Calculated properties

| formula | space group | method | result |
|---|---|---|---|
| MnTiSnO6 | P42nm | r2SCAN+U | field gradient Vzz (Mn) -0.66 ×10²¹ V/m²; field gradient's asymmetry (Mn) 0.85; quadrupole coupling size (Mn) 5.28 MHz; highest NQR line (Mn) 1.43 MHz; field gradient Vzz (Ti) 2.08 ×10²¹ V/m²; field gradient's asymmetry (Ti) 0.85 |
| Mg14ZrCu | P-6m2 | DFT (r2SCAN) | field gradient Vzz (Zr) 2.12 ×10²¹ V/m²; field gradient's asymmetry (Zr) 0.00; quadrupole coupling size (Zr) 9.01 MHz; highest NQR line (Zr) 2.70 MHz; field gradient Vzz (Cu) 0.93 ×10²¹ V/m²; field gradient's asymmetry (Cu) 0.00 |
| Hf2TiNbN | P4/mmm | DFT (r2SCAN) | field gradient Vzz (Hf) -21.5 ×10²¹ V/m²; field gradient's asymmetry (Hf) 0.00; quadrupole coupling size (Hf) 1755 MHz; highest NQR line (Hf) 376 MHz; field gradient Vzz (Ti) -8.17 ×10²¹ V/m²; field gradient's asymmetry (Ti) 0.00 |
| LaFeP | P4/nmm | r2SCAN+rVV10 | field gradient Vzz (La) -7.93 ×10²¹ V/m²; field gradient's asymmetry (La) 0.00; quadrupole coupling size (La) 39.5 MHz; highest NQR line (La) 8.47 MHz; field gradient Vzz (Fe) -1.93 ×10²¹ V/m²; field gradient's asymmetry (Fe) 0.00 |
| Sc4AuGaC2 | P-6m2 | DFT (r2SCAN) | field gradient Vzz (Ga) -19.5 ×10²¹ V/m²; field gradient's asymmetry (Ga) 0.00; quadrupole coupling size (Ga) 80.8 MHz; highest NQR line (Ga) 40.4 MHz; field gradient Vzz (C) 0.61 ×10²¹ V/m²; field gradient's asymmetry (C) 0.00 |
| AgScCr2O7 | C2 | r2SCAN+U | field gradient Vzz (Cr) -5.78 ×10²¹ V/m²; field gradient's asymmetry (Cr) 0.32; quadrupole coupling size (Cr) 21.0 MHz; highest NQR line (Cr) 10.7 MHz |
| Mg2NiGa8 | P4/mmm | DFT (r2SCAN) | field gradient Vzz (Mg) 0.30 ×10²¹ V/m²; field gradient's asymmetry (Mg) 0.00; quadrupole coupling size (Mg) 1.44 MHz; highest NQR line (Mg) 0.433 MHz |
| Sr3Mg3Ga2 | Pnma | DFT (r2SCAN) | field gradient Vzz (Ga) 1.44 ×10²¹ V/m²; field gradient's asymmetry (Ga) 0.87; quadrupole coupling size (Ga) 5.97 MHz; highest NQR line (Ga) 3.34 MHz |
| Y3Mg3CuAuGa | P-6 | DFT (r2SCAN) | field gradient Vzz (Y) 4.89 ×10²¹ V/m²; field gradient's asymmetry (Y) 0.30; field gradient Vzz (Mg) -0.25 ×10²¹ V/m²; field gradient's asymmetry (Mg) 0.03; quadrupole coupling size (Mg) 1.19 MHz; highest NQR line (Mg) 0.357 MHz |
| Sc4C2AsS | P-6m2 | DFT (r2SCAN) | field gradient Vzz (C) 0.20 ×10²¹ V/m²; field gradient's asymmetry (C) 0.00; field gradient Vzz (As) -22.1 ×10²¹ V/m²; field gradient's asymmetry (As) 0.00; quadrupole coupling size (As) 166 MHz; highest NQR line (As) 83.2 MHz |
| BaIn2 | Imma | DFT (r2SCAN) | field gradient Vzz (Ba) 4.74 ×10²¹ V/m²; field gradient's asymmetry (Ba) 0.03; quadrupole coupling size (Ba) 27.0 MHz; highest NQR line (Ba) 13.5 MHz; field gradient Vzz (In) -1.93 ×10²¹ V/m²; field gradient's asymmetry (In) 0.53 |
| KZrS2 | R-3m | DFT (r2SCAN) | field gradient Vzz (K) -2.90 ×10²¹ V/m²; field gradient's asymmetry (K) 0.00; quadrupole coupling size (K) 4.23 MHz; highest NQR line (K) 2.11 MHz; field gradient Vzz (Zr) -1.84 ×10²¹ V/m²; field gradient's asymmetry (Zr) 0.00 |
| Rb3La2PaSe6 | C2/m | r2SCAN+rVV10 | field gradient Vzz (La) 4.14 ×10²¹ V/m²; field gradient's asymmetry (La) 0.03; quadrupole coupling size (La) 20.6 MHz; highest NQR line (La) 4.42 MHz |
| C16H13BrN2O3 | Cc | r2SCAN+rVV10 | field gradient Vzz (Br) 73.1 ×10²¹ V/m²; field gradient's asymmetry (Br) 0.07; quadrupole coupling size (Br) 545 MHz; highest NQR line (Br) 273 MHz |
| La3As5O12 | I-43m | DFT (r2SCAN) | field gradient Vzz (La) -22.6 ×10²¹ V/m²; field gradient's asymmetry (La) 0.00; quadrupole coupling size (La) 112 MHz; highest NQR line (La) 24.1 MHz |
| Ca2NiCuGa | Imm2 | DFT (r2SCAN) | field gradient Vzz (Ga) 5.93 ×10²¹ V/m²; field gradient's asymmetry (Ga) 0.68; quadrupole coupling size (Ga) 24.5 MHz; highest NQR line (Ga) 13.2 MHz |
| MnGaNbO6 | P42nm | r2SCAN+U | field gradient Vzz (Mn) -0.70 ×10²¹ V/m²; field gradient's asymmetry (Mn) 0.63; quadrupole coupling size (Mn) 5.56 MHz; highest NQR line (Mn) 1.56 MHz; field gradient Vzz (Ga) -1.67 ×10²¹ V/m²; field gradient's asymmetry (Ga) 0.06 |
| Na2WS4 | I-42m | r2SCAN+rVV10 | field gradient Vzz (S) -1.22 ×10²¹ V/m²; field gradient's asymmetry (S) 0.90; quadrupole coupling size (S) 2.05 MHz; highest NQR line (S) 1.16 MHz |
| CsRbNpCl6 | P-31c | r2SCAN+U | field gradient Vzz (Cs) 3.65 ×10²¹ V/m²; field gradient's asymmetry (Cs) 0.00; quadrupole coupling size (Cs) 0.303 MHz; highest NQR line (Cs) 0.065 MHz; field gradient Vzz (Rb) 3.55 ×10²¹ V/m²; field gradient's asymmetry (Rb) 0.00 |
| Hf6ZnGa2 | P-62m | DFT (r2SCAN) | field gradient Vzz (Zn) 4.15 ×10²¹ V/m²; field gradient's asymmetry (Zn) 0.00; quadrupole coupling size (Zn) 12.2 MHz; highest NQR line (Zn) 3.67 MHz; field gradient Vzz (Ga) 9.53 ×10²¹ V/m²; field gradient's asymmetry (Ga) 0.00 |
| Y2AlSn | P21/m | DFT (r2SCAN) | field gradient Vzz (Al) -1.83 ×10²¹ V/m²; field gradient's asymmetry (Al) 0.63; quadrupole coupling size (Al) 6.49 MHz; highest NQR line (Al) 1.83 MHz; field gradient Vzz (Sn) -4.50 ×10²¹ V/m²; field gradient's asymmetry (Sn) 0.45 |
| TiW4Cr | C2/m | DFT (r2SCAN) | field gradient Vzz (Ti) -0.27 ×10²¹ V/m²; field gradient's asymmetry (Ti) 0.23; quadrupole coupling size (Ti) 1.60 MHz; highest NQR line (Ti) 0.340 MHz; field gradient Vzz (Cr) -0.25 ×10²¹ V/m²; field gradient's asymmetry (Cr) 0.78 |
| Ba3Br5Cl | C2/c | r2SCAN+rVV10 | field gradient Vzz (Cl) -0.095 ×10²¹ V/m²; field gradient's asymmetry (Cl) 0.63; quadrupole coupling size (Cl) 0.187 MHz; highest NQR line (Cl) 0.100 MHz |
| Ta5N6 | P63/mcm | DFT (r2SCAN) | field gradient Vzz (N) 0.77 ×10²¹ V/m²; field gradient's asymmetry (N) 0.74; quadrupole coupling size (N) 0.383 MHz; highest NQR line (N) 0.358 MHz |
| Fr2NaNpCl6 | Fm-3m | r2SCAN+U | field gradient Vzz (Fr) 0.32 ×10²¹ V/m²; field gradient's asymmetry (Fr) 0.00; field gradient Vzz (Na) 0.021 ×10²¹ V/m²; field gradient's asymmetry (Na) 0.00; quadrupole coupling size (Na) 0.052 MHz; highest NQR line (Na) 0.026 MHz |
| Co3Ti(PO4)4 | Pm | r2SCAN+U | field gradient Vzz (Ti) 5.83 ×10²¹ V/m²; field gradient's asymmetry (Ti) 0.73; quadrupole coupling size (Ti) 34.8 MHz; highest NQR line (Ti) 7.04 MHz |
| TlAgMnBr5 | C2/c | r2SCAN+U+rVV10 | field gradient Vzz (Tl) 9.58 ×10²¹ V/m²; field gradient's asymmetry (Tl) 0.26; field gradient Vzz (Ag) 3.33 ×10²¹ V/m²; field gradient's asymmetry (Ag) 0.68; field gradient Vzz (Mn) 0.76 ×10²¹ V/m²; field gradient's asymmetry (Mn) 0.59 |
| Mg3Ag4Ga | R-3m | DFT (r2SCAN) | field gradient Vzz (Ga) 0.67 ×10²¹ V/m²; field gradient's asymmetry (Ga) 0.00; quadrupole coupling size (Ga) 2.78 MHz; highest NQR line (Ga) 1.39 MHz |
| GaAl2 | Fddd | DFT (r2SCAN) | field gradient Vzz (Ga) -0.53 ×10²¹ V/m²; field gradient's asymmetry (Ga) 0.04; quadrupole coupling size (Ga) 2.21 MHz; highest NQR line (Ga) 1.10 MHz; field gradient Vzz (Al) 0.45 ×10²¹ V/m²; field gradient's asymmetry (Al) 0.91 |
| Ba8RhPt2Zn | P2/m | DFT (r2SCAN) | field gradient Vzz (Rh) -1.27 ×10²¹ V/m² |
| RhGeTe4 | C2/m | r2SCAN+rVV10 | field gradient Vzz (Rh) 2.74 ×10²¹ V/m²; field gradient's asymmetry (Rh) 0.09; field gradient Vzz (Ge) -3.67 ×10²¹ V/m²; field gradient's asymmetry (Ge) 0.68; quadrupole coupling size (Ge) 17.4 MHz; highest NQR line (Ge) 2.78 MHz |
| Pt7GaGe2 | I4/mmm | DFT (r2SCAN) | field gradient Vzz (Ga) -0.97 ×10²¹ V/m²; field gradient's asymmetry (Ga) 0.00; quadrupole coupling size (Ga) 4.03 MHz; highest NQR line (Ga) 2.01 MHz; field gradient's asymmetry (Ge) 0.00 |